Calculations on Ba2SrO3 (barium strontium oxide) (#164) with DFT (LDA) yield a volume of the conventional unit cell (6 atoms) of 113.4 Å³.
Calculations on La3Si2 (lanthanum silicide) (#127) with RPBE yield a conventional cell volume (10 atoms) of 287.3 Å³ and a volume per atom of 28.73 Å³.
Calculations on Mn2OF3 (#62) with r2SCAN+U yield a unit cell volume of 293.3 Å³ and a number of atoms in the cell of 24.
Calculations on CsAgBr2 (cesium silver bromide) (#129) with DFT (r2SCAN) yield a cell volume of 288.4 Å³, a number of atoms in the cell of 8 and a volume per atom of 36.05 Å³.
With MACE-MPA-0 (machine-learned potential), we obtain for AgCd2AlTe4 (P1) a volume of the conventional unit cell (Z = 2) of 552.0 Å³.
Calculations on indium(III) antimonide (InSb) (#53) with PET-MAD-S 1.6 (machine-learned potential) yield a unit cell volume (16 atoms) of 446.3 Å³.
With MACE-MPA-0 (machine-learned potential), we obtain for ScLuO3 (scandium lutetium oxide) (#148) a volume of the unit cell (hexagonal axes) of 382.0 Å³, a number of formula units Z of 6 and a volume per atom of 12.73 Å³.
Calculations on WGaSi (tungsten gallium silicide) (#129) with DFT (r2SCAN) yield a cell volume V (6 atoms) of 91.74 Å³.
With mBEEF, we obtain for Sn2SiC (#156) a unit cell volume (Z = 1) of 86.02 Å³ and a volume per atom of 21.51 Å³.
Calculations on intermetallic Ti4NiCu (#123) with hybrid DFT (HSE06) yield a cell volume V (6 atoms) of 89.14 Å³.
With DFT (r2SCAN), we obtain for Cu2Rh2ScHfSi4 (#21) a unit cell volume (20 atoms) of 294.0 Å³ and a volume per atom of 14.70 Å³.
Calculations on intermetallic Fe2Co4TlGa (#166) with DFT (PBE) yield a unit cell volume (hexagonal axes) of 307.3 Å³ and a number of atoms in the cell of 24.